First-principles data

orthorhombic TlEuPS$_4$ (Pnma, no. 62) / r2SCAN+rVV10 / C44: 14.9 GPa / C55: 24.3 GPa / C66: 6.9 GPa
rhombohedral Ga$_7$Te$_{10}$(01$\bar{1}$2) on a tetragonal AgTaF$_6$(001) substrate / r2SCAN+rVV10 with HSE06 band edges / valence band offset E$_v$(Ga$_7$Te$_{10}$) − E$_v$(AgTaF$_6$): 2.40 eV / conduction band offset E$_c$(Ga$_7$Te$_{10}$) − E$_c$(AgTaF$_6$): -1.31 eV
monoclinic Ir$_2$SnGe (P2$_1$/c, no. 14) / DFT-r2SCAN / Ge 4s orbital occupancy per atom: 1.4 / normalized first moment of the occupied Ge 4s projected density of states about E$_F$: -9.57 eV / Ge 4p orbital occupancy per atom: 2.7 / normalized first moment of the occupied Ge 4p projected density of states about E$_F$: -4.38 eV
tetragonal TaTiWMo$_5$ (P4$_2$/mmc, no. 131) / DFT-r2SCAN / cell volume per atom: 15.9 Å³/atom
tetragonal NH$_4$InCl$_4$ (I4$_1$/a, no. 88) / r2SCAN+rVV10 / C11: 23.5 GPa / C12: 13.6 GPa / C13: 12.4 GPa / C33: 26.1 GPa / C44: 6.5 GPa / C66: 8.8 GPa
orthorhombic Mn$_3$Pt$_5$ (Cmmm, no. 65) / DFT-r2SCAN / bulk modulus K: 200 GPa
(010)-oriented triclinic RuAgO$_4$ surface (P$\bar{1}$, no. 2), t$_{film}$ = 14.4 Å / HSE12s (remark: doubtful: it includes the strain energy of another functional's geometry) / surface formation energy: 0.18 J/m2
tetragonal Sr$_2$Ag$_3$AuIn$_4$ (P$\bar{4}$m2, no. 115) / DFT-r2SCAN / density of states at the Fermi level: 0.44 per eV per atom
orthorhombic Y$_2$Fe$_2$Rh$_2$IrB$_4$ (Fmmm, no. 69) / DFT-r2SCAN / main component V$_{zz}$ of the EFG tensor at Y: 7.28 ×10²¹ V/m² / Y-site field-gradient asymmetry parameter: 0.86 / main component V$_{zz}$ of the EFG tensor at Fe: -7.47 ×10²¹ V/m² / main component V$_{zz}$ of the EFG tensor at Rh: -9.75 ×10²¹ V/m² / Rh-site field-gradient asymmetry parameter: 0.99
monoclinic hafnia (P2$_1$/c, no. 14), (La$_{Hf}$ + Cu$_{i}$) complex / DFT-HSE06 / metastable (-/0) CTL above the VBM: 5.19 eV / metastable (-/0) CTL below the CBM: 0.50 eV / metastable (2-/-) CTL above the VBM: 4.80 eV / metastable (2-/-) CTL below the CBM: 0.88 eV
Sr2Au3Zn (Fmmm) / DFT-r2SCAN / reflectance at a wavelength of 450 nm: 50 % / reflectance at a wavelength of 550 nm: 52 % / reflectance at a wavelength of 633 nm: 48 % / reflectance at a wavelength of 650 nm: 49 %
triclinic Na$_2$Pd$_3$O$_7$ (P$\bar{1}$, no. 2) / r2SCAN shifted to the HSE06 gap / refractive index at 589 nm in a direction 36° from the b axis: 2.25 / refractive index at 589 nm in a direction 54° from the b axis: 2.74 / refractive index n for 589 nm light polarised at 17° to the c axis: 2.75
rhombohedral Na$_3$LuCl$_6$ (R$\bar{3}$, no. 148) / DFT-PBEsol / ε(0): 6.6
LiUO2(AsO4)·4H2O (P4/n), electrons / HSE06 + spin-orbit coupling (remark: The electrons are so heavy that they may hop rather than move in bands, which the calculation assumes) / Seebeck coefficient S at room temperature and doping concentration 1e+18 cm⁻³: -792 μV K⁻¹ / Seebeck coefficient S at room temperature and doping concentration 1e+19 cm⁻³: -593 μV K⁻¹ / Seebeck coefficient S at room temperature and doping concentration 1e+20 cm⁻³: -394 μV K⁻¹ / Seebeck coefficient S at room temperature and doping concentration 1e+21 cm⁻³: -190 μV K⁻¹
tetragonal Sr$_2$Ag$_4$ZnSn$_3$ (P$\bar{4}$m2, no. 115) / DFT-r2SCAN / plasma frequency ω$_p$: 4.75 eV / root mean square (RMS) electron velocity on the Fermi surface: 6.89 ×10⁵ m/s / resistivity–mean free path product (ρλ): 16.4 ×10⁻¹⁶ Ω m² / smallest intraband plasma frequency: 4.11 eV / ħω_p (max): 5.04 eV / ρλ product along the best axis: 14.2 ×10⁻¹⁶ Ω m²
amorphous indium tin oxide (Sn/(In+Sn) = 0.22) / r2SCAN+rVV10 (remark: a learned potential made the glass) / minimum thermal conductivity at room temperature (Cahill-Pohl model): 0.86 W/m-K / Cahill-Pohl minimum thermal conductivity at high temperature: 0.95 W/m-K / longitudinal acoustic (LA) sound velocity v$_{LA}$: 4.84 km s⁻¹ / shear wave velocity: 2.39 km s⁻¹
trigonal Cs$_3$SrPb$_2$Cl$_9$ (P$\bar{3}$m1, no. 164) / r2SCAN+rVV10 / cell volume per atom: 35.7 Å³/atom
monoclinic CrCo$_3$P$_2$ (P2$_1$/m, no. 11), double counting: fixed, bands: r2scan, kelvin: 600 / r2SCAN+DMFT at 600 K with a fixed double counting / magnetic-ion PDOS normalized to the total DOS at the poorer DMFT gap edge (0 when the gap is absent or determined by a wide band): 0.00 %
Y2Ni4GeSb3 (P-4m2) / DFT-r2SCAN / cell volume per atom: 18.2 Å³/atom
Ag4Au7Zn (P-1) / DFT-r2SCAN / Bader volume averaged over Ag sites: 16.3 Å³ / Bader volume averaged over Au sites: 19.5 Å³ / Bader volume averaged over Zn sites: 12.2 Å³
orthorhombic Cd$_2$Mg$_2$STe$_2$Se (Amm2, no. 38) / DFT-r2SCAN / ε(0): 8.6
As4Te3 (R-3m) / r2SCAN+rVV10 / As 4s partial density of states at the Fermi level per eV per As atom: 0.007 / As 4p partial density of states at the Fermi level per eV per As atom: 0.055 / Te 5s partial density of states at the Fermi level per eV per Te atom: 0.005 / Te 5p partial density of states at the Fermi level per eV per Te atom: 0.035
trigonal Sn$_2$Mg$_2$SSe$_3$ (P3m1, no. 156) / DFT-HSE06 / calculated bandgap energy: 1.44 eV
TlCuPuBr5 (C2/c) / r2SCAN+U / magnetic moment on the copper atom: -0.03 Bohr magnetons / magnetic moment on the plutonium atom: 4.84 Bohr magnetons